According to DFT-r2SCAN, Co₈FeHf₃ (R3m, no. 160) has a bulk modulus K of 185 GPa.